First-principles data

At the r2SCAN level, cubic HfFeTe in F-43m, no. 216 shows a unit cell volume of 217.9 Å³, a number of formula units Z of 4 and a volume per atom of 18.16 Å³.

According to MACE-MPA-0 (machine-learned potential), monoclinic GaAg2SrSi in C2, no. 5 has a unit cell volume of 218.2 Å³ and a number of atoms in the cell of 10.

At the r²SCAN+rVV10 level, monoclinic DyPm2K3Te6 in C2/m, no. 12 shows a unit cell volume (Z = 2) of 860.9 Å³ and a volume per atom of 35.87 Å³.

According to PBEsol, Tl2SnH5F in I4mm has a unit cell volume (18 atoms) of 275.6 Å³ and a volume per atom of 15.31 Å³.

According to MACE-MPA-0 (machine-learned potential), rhombohedral Hf2Si3C5 in R3m, no. 160 has a unit cell volume (hexagonal axes) of 381.5 Å³ and a number of atoms in the cell of 30.

According to r²SCANh, Ba31CaTi7SiN32 in P1 has a unit cell volume (Z = 1) of 1500 Å³ and a volume per atom of 20.84 Å³.

According to r²SCAN+D4, monoclinic ThCdK2Te3S in Pm, no. 6 has a unit cell volume (8 atoms) of 283.8 Å³.

According to r2SCAN, orthorhombic Mo10NbTi3Ta2 in Amm2, no. 38 has a unit cell volume of 512.4 Å³, a number of formula units Z of 2 and a volume per atom of 16.01 Å³.